Simulation summary

HfWMn2 (P4/mmm) by r2SCAN meta-GGA => absorptive part of the interband relative permittivity at 0.5 eV 2.8, absorptive part of the interband relative permittivity at 0.75 eV 4.4, absorptive part of the interband relative permittivity at 1 eV 12, absorptive part of the interband relative permittivity at 1.25 eV 24, absorptive part of the interband relative permittivity at 1.5 eV 34, absorptive part of the interband relative permittivity at 2 eV 36
GdCuOSe (P4/nmm) by r2SCAN meta-GGA => gadolinium 5d occupation number per atom 1.3, gadolinium 5d band centre (filled states only, valence band top at zero) -4.36 eV, gadolinium 4f occupation number per atom 7.1, gadolinium 4f band centre (filled states only, valence band top at zero) -4.70 eV, copper 3d occupation number per atom 9.8, copper 3d band centre (filled states only, valence band top at zero) -2.12 eV
GdAcO₃ (Pnma) by r²SCAN shifted to the HSE06 gap => E_onset (direct absorption, α = 1/μm) 5.83 eV, calculated absorption threshold measured from the band-gap energy 0.25 eV, E_onset (direct absorption, α = 10/μm) 6.17 eV, α_direct at λ = 589 nm 0.00 per μm, ideal solar cell efficiency for a 0.5 μm thick absorber with direct absorption only 0.0 %
ScPdPt₆ (P4/mmm) by r2SCAN meta-GGA => C_abs/V of a small sphere in water (400–700 nm) 13 μm²/μm³, C_abs/V of a small sphere in water (700–1350 nm) 3.7 μm²/μm³
wolframite InTaO4 (P2/c) by vdW-DF-cx => formation enthalpy -2.45 eV per atom
magnesium germanide (Mg₂Ge) (P6̄2m) by r2SCAN meta-GGA => density of states at the Fermi energy 0.15 per eV per atom
MgNiIrIn (F4̄3m) by r2SCAN meta-GGA => unsigned on-site spin magnetic moment (Ni, w/ SOC) 0.47 Bohr magnetons
Cd(SH)Br (P6₃mc) by r²SCAN+rVV10 => bulk modulus B_0 26 GPa
VNi2Cu (P4/mmm) by r2SCAN meta-GGA => avg. Bader charge (V) 0.88 e, avg. Bader charge (Ni) -0.44 e, avg. Bader charge (Cu) 0.00 e
Al₄(P₂S₆)₃ (C2), conduction electrons by r²SCAN with spin–orbit coupling => Seebeck coefficient at 600 K and a carrier concentration of 1e+18 cm⁻³ -648 μV/K, Seebeck coefficient at 600 K and a carrier concentration of 1e+19 cm⁻³ -450 μV/K, Seebeck coefficient at 600 K and a carrier concentration of 1e+20 cm⁻³ -257 μV/K, Seebeck coefficient at 600 K and a carrier concentration of 1e+21 cm⁻³ -89 μV/K
2H-tungsten diselenide by derived from HSE06, and from the study of doping limits (r²SCAN+rVV10, against HSE06's band edges) => Fermi energy range ΔE_F between the two doping limits 4.57 eV
LiHfCu₄ (F4̄3m), (311) surface by r2SCAN meta-GGA => surface energy σ 1.66 J m⁻²